Simulation summary

Au2InSn (Cm) by PET-OMat-S (machine-learned potential) -> conventional cell volume (32 atoms) 765.7 Å³
GeSbTe3 (R-3) by r2SCAN+D3(BJ) -> conventional cell volume (hexagonal axes) 981.4 Å³, number of atoms in the cell 30
Hf2InB (P63/mmc) by r2SCAN -> conventional cell volume (8 atoms) 151.6 Å³, volume per atom 18.95 Å³
Hf3NiRu2GaAl2 (Amm2) by r2SCAN -> conventional cell volume 292.0 Å³, number of formula units Z 2
zircon-type CeVO4 by PET-OMat-S (machine-learned potential) -> conventional cell volume (Z = 4) 358.6 Å³
YIn2Ga2As5 (Immm) by PBEsol -> conventional cell volume 430.4 Å³, number of atoms in the cell 20
Re3Pt (Pm-3m) by rMS-RPBEl -> conventional cell volume (4 atoms) 57.93 Å³, volume per atom 14.48 Å³
Y2Co3Ga (P63/mmc) by r2SCAN -> conventional cell volume (Z = 2) 199.0 Å³
CaHfPb2O6 (F-43m) by HSE06 -> conventional cell volume 568.2 Å³, number of atoms in the cell 40
fcc Ar (Fm-3m) by rVV10 -> conventional cell volume (4 atoms) 134.7 Å³
Sr3PtI3 (P21/m) by r2SCAN+rVV10 -> conventional cell volume (Z = 2) 536.2 Å³
PdGeSe4 (P2/m) by rev-vdW-DF2 -> conventional cell volume (6 atoms) 132.9 Å³
RuFeO3 (R3m) by PBE -> conventional cell volume (hexagonal axes, Z = 3) 192.7 Å³
Mn3Cr3Te8 (R-3m) by r2SCAN+rVV10 -> conventional cell volume (hexagonal axes, Z = 3) 1142 Å³
Cd4SSe3 (Pmm2) by optB88-vdW -> conventional cell volume 192.0 Å³, number of formula units Z 1
Sc2NiPd (P4/mmm) by PBEsol -> conventional cell volume 260.7 Å³, number of atoms in the cell 16, volume per atom 16.29 Å³
Cr3Ni3SiP2 (P-62m) by r2SCAN -> conventional cell volume 108.2 Å³, number of formula units Z 1
Ga5P3As2 (I-4m2) by PBE -> conventional cell volume 439.0 Å³, number of formula units Z 2
Co2Ni3Pd3 (P2/m) by PBEsol -> conventional cell volume (Z = 1) 96.76 Å³
NiCu5Al4 (P3m1) by PBEsol -> conventional cell volume (10 atoms) 129.1 Å³
BaSrScRuO6 (F-43m) by r2SCAN+rVV10 (remark: not the ground state) -> conventional cell volume (40 atoms) 520.3 Å³
HgZnSe2 (P3m1) by PBEsol -> conventional cell volume 102.3 Å³, number of formula units Z 1
ZnO (P63/mmc) by r2SCAN -> conventional cell volume 39.44 Å³, number of formula units Z 2, volume per atom 9.860 Å³
CaLaRhPt (Amm2) by r2SCAN -> conventional cell volume 186.2 Å³, number of atoms in the cell 8